r²SCAN run on La2Rh6B (Fm-3m), (111) surface, ending in LaRh3 over B finished: surface energy γ = 1.55 J/m^2
r²SCAN run on orthorhombic Ni₆Al₅Ga (Cmmm, #65) finished: E_f = -0.63 eV/atom
r²SCAN+SOC run on monoclinic SrHg₂Sn₂ (C2/m, #12) (remark: The undoped crystal's own electrons and holes change the coefficient by 10 μV/K or more up to 10²¹ per cm³ at 300 K, up to 10²¹ at 600 K and up to 10²¹ at 900 K, and the second set's often at heavier doping and lower temperature too. Those values, of which some even have their sign reversed, hang on the overlap, and on giving electrons and holes the same relaxation time. r2SCAN can close a real gap) finished: Seebeck coefficient at zero doping and T = 300 K = -3 uV/K, Seebeck coefficient at zero doping and T = 600 K = -8 uV/K, Seebeck coefficient at zero doping and T = 900 K = -11 uV/K
GGA-PBEsol run on hexagonal CsGdS₂ (P6₃/mmc, #194) finished: maximum local spin moment = 6.776 μ_B
r²SCAN run on tetragonal Ba₂SrAg₃O₆ (P4/mmm, #123) finished: unscreened Drude plasma energy = 2.62 eV, unscreened plasma energy (minimum over polarisation directions) = 0.57 eV, energy of the lowest plasmon mode = 20.14 eV, solar absorptance α_s (opaque) = 72 %, fraction of daylight transmitted by a 10-nm-thick film = 85 %, width of the hyperbolic frequency range = 0.20 eV
r²SCAN run on CaPt2Zn3 (P6/mmm) finished: D(E_F) with spin-orbit interaction = 0.34 per eV per atom, atomization energy per atom with SOC = 3.48 eV/atom
r²SCAN+rVV10 run on orthorhombic Cs₂CaTe₂ (Ibam, #72) finished: compression modulus = 15 GPa
SCAN run on orthorhombic YZrAg₄ (Cmmm, #65) finished: electronic DOS in a window of about ±0.2 eV centered on the Fermi energy = 0.342 states/eV per atom
r²SCAN run on orthorhombic ordered Sn₀.₅Ge₀.₅As (Ima2, #46) finished: compression modulus = 65 GPa
r²SCAN+SOC run on Dy2O2S (P-3m1), electrons finished: Seebeck coefficient (1e+18 cm⁻³ doping, 900 K) = -650 uV/K, Seebeck coefficient (1e+19 cm⁻³ doping, 900 K) = -452 uV/K, Seebeck coefficient (1e+20 cm⁻³ doping, 900 K) = -260 uV/K, Seebeck coefficient (1e+21 cm⁻³ doping, 900 K) = -108 uV/K
GGA-PBEsol run on tetragonal Hf₄Mn (I4/m, #87) finished: electronic DOS in a window of about ±0.4 eV centered on the Fermi energy = 1.036 states/eV per atom
HSE run on α-quartz germanium dioxide (P3₁21, #152), arsenic diffusing interstitially, q=-1 finished: barrier to migration along, but not necessarily only along, [0 0 1] = 1.56 eV
r²SCAN run on monoclinic Ca₂YHfAs₄ (P2/m, #10) finished: electronic DOS at the Fermi energy = 0.32 per eV per atom
HSE12s run on tetragonal YAgZnAl₂ (I4mm, #107), on the lattice of YCuZnAl2 finished: lowest optical-branch frequency at the BZ center (negative for an imaginary mode) = 99.90 1/cm
r²SCAN run on Rb2Pd3S4 (Fddd) finished: E_f = -0.86 eV/atom
r²SCAN run on rhombohedral NaSn₂(AsO₄)₃ (R-3c, #167) finished: mean Bader basin volume V_Bader of Na = 9.5 Å³, mean Bader basin volume V_Bader of Sn = 9.6 Å³, mean Bader basin volume V_Bader of As = 7.8 Å³, mean Bader basin volume V_Bader of O = 17.3 Å³